Compound; Symmetry; Functional; Result
Tm3Mg2Al2; Cmmm; r²SCAN; "Tm 5d PDOS at E_F (states/eV/Tm atom) 1.17; Al 3p PDOS at E_F (states/eV/Al atom) 0.26"
ZrTaC; P3m1; r²SCAN; "Zr 4d PDOS at E_F (states/eV/Zr atom) 0.75; Ta 5d PDOS at E_F (states/eV/Ta atom) 0.62; C 2p PDOS at E_F (states/eV/C atom) 0.096"
BaScSb; I4/mmm, no. 139; r2SCAN+rVV10; "Ba 5d PDOS at E_F (states/eV/Ba atom) 0.83; Sc 3d PDOS at E_F (states/eV/Sc atom) 0.88; Sb 5s PDOS at E_F (states/eV/Sb atom) 0.011; Sb 5p PDOS at E_F (states/eV/Sb atom) 0.062"
antiperovskite MgCo3C; Pm-3m; r²SCAN; "Co 3d PDOS at E_F (states/eV/Co atom) 0.57; C 2p PDOS at E_F (states/eV/C atom) 0.090"
MnTeF2; R-3m, no. 166; r2SCAN+U+rVV10; "Mn 3d PDOS at E_F (states/eV/Mn atom) 0.003; Te 5s PDOS at E_F (states/eV/Te atom) 0.019; Te 5p PDOS at E_F (states/eV/Te atom) 1.16; F 2p PDOS at E_F (states/eV/F atom) 0.004"
Ca4PuSe5; I4/mmm, no. 139; r2SCAN+rVV10; "Ca 3d PDOS at E_F (states/eV/Ca atom) 0.055; Pu 6d PDOS at E_F (states/eV/Pu atom) 0.24; Pu 5f PDOS at E_F (states/eV/Pu atom) 1.07; Se 4p PDOS at E_F (states/eV/Se atom) 0.011"
TaNiIrZn; I-4m2, no. 119; r²SCAN; "Ta 5d PDOS at E_F (states/eV/Ta atom) 0.20; Ni 3d PDOS at E_F (states/eV/Ni atom) 0.21; Ir 5d PDOS at E_F (states/eV/Ir atom) 0.080; Zn 3d PDOS at E_F (states/eV/Zn atom) 0.005"
Cu2NiF5; Cmcm; r2SCAN+U; "Cu 3d PDOS at E_F (states/eV/Cu atom) 1.09; Ni 3d PDOS at E_F (states/eV/Ni atom) 0.019; F 2p PDOS at E_F (states/eV/F atom) 0.068"
KCuTiTeSe2; Cmcm, no. 63; r2SCAN+rVV10; "Cu 3d PDOS at E_F (states/eV/Cu atom) 0.064; Ti 3d PDOS at E_F (states/eV/Ti atom) 0.36; Te 5s PDOS at E_F (states/eV/Te atom) 0.001; Te 5p PDOS at E_F (states/eV/Te atom) 0.15; Se 4p PDOS at E_F (states/eV/Se atom) 0.073"
Pd3Pt3Sn2; Pmmm; r²SCAN; "Pd 4d PDOS at E_F (states/eV/Pd atom) 0.21; Pt 5d PDOS at E_F (states/eV/Pt atom) 0.27; Sn 5s PDOS at E_F (states/eV/Sn atom) 0.001; Sn 5p PDOS at E_F (states/eV/Sn atom) 0.067"
LiPdIn2; Fm-3m; r²SCAN; "Pd 4d PDOS at E_F (states/eV/Pd atom) 0.15; In 5s PDOS at E_F (states/eV/In atom) 0.084; In 5p PDOS at E_F (states/eV/In atom) 0.30"
YMg4Zn; Pmma; r²SCAN; "Y 4d PDOS at E_F (states/eV/Y atom) 1.14; Zn 3d PDOS at E_F (states/eV/Zn atom) 0.005"
Ca2Cu4Ga3; Cmce; r²SCAN; "Ca 3d PDOS at E_F (states/eV/Ca atom) 0.33; Cu 3d PDOS at E_F (states/eV/Cu atom) 0.094; Ga 4s PDOS at E_F (states/eV/Ga atom) 0.056; Ga 4p PDOS at E_F (states/eV/Ga atom) 0.48"
Ta2Fe5AlB2; P4/mbm; r²SCAN; "Ta 5d PDOS at E_F (states/eV/Ta atom) 0.10; Fe 3d PDOS at E_F (states/eV/Fe atom) 0.56; Al 3p PDOS at E_F (states/eV/Al atom) 0.056; B 2p PDOS at E_F (states/eV/B atom) 0.048"
YFe2O4; C2/m; r2SCAN+U; "Y 4d PDOS at E_F (states/eV/Y atom) 0.002; Fe 3d PDOS at E_F (states/eV/Fe atom) 0.46; O 2p PDOS at E_F (states/eV/O atom) 0.041"
Tm3Pt; Pnma, no. 62; r²SCAN; "Tm 5d PDOS at E_F (states/eV/Tm atom) 0.98; Pt 5d PDOS at E_F (states/eV/Pt atom) 0.15"